DFT results

Task: estimate the r²SCAN result for Ti₄O [Pm-3m].
Answer: minimum optical phonon frequency ω_min at the Γ point (imaginary modes negative) 192.1 cm^-1